First-principles data

formula, space group, method, result
Ca2Ir3Si5, C2/c, r²SCAN, calcium electric field gradient (Vzz) 0.91 ×10²¹ V/m²; Ca-site field-gradient asymmetry parameter 0.90; size of the Ca NMR quadrupolar coupling CQ 0.897 MHz; maximum calcium nuclear quadrupole resonance (NQR) frequency 0.175 MHz
GaAl2P3O12, C2, r²SCAN, gallium electric field gradient (Vzz) 2.55 ×10²¹ V/m²; Ga-site field-gradient asymmetry parameter 0.16; size of the Ga NMR quadrupolar coupling CQ 10.5 MHz; maximum gallium nuclear quadrupole resonance (NQR) frequency 5.29 MHz; aluminum electric field gradient (Vzz) 1.14 ×10²¹ V/m²; Al-site field-gradient asymmetry parameter 0.44
CoCdTeO6, P-31c, r2SCAN+U, cadmium electric field gradient (Vzz) -4.08 ×10²¹ V/m²; Cd-site field-gradient asymmetry parameter 0.00; cobalt electric field gradient (Vzz) 14.5 ×10²¹ V/m²; Co-site field-gradient asymmetry parameter 0.03; size of the Co NMR quadrupolar coupling CQ 148 MHz; maximum cobalt nuclear quadrupole resonance (NQR) frequency 31.6 MHz
Y2LaN3, C2/m, r²SCAN, lanthanum electric field gradient (Vzz) -2.84 ×10²¹ V/m²; La-site field-gradient asymmetry parameter 0.11; size of the La NMR quadrupolar coupling CQ 14.2 MHz; maximum lanthanum nuclear quadrupole resonance (NQR) frequency 3.03 MHz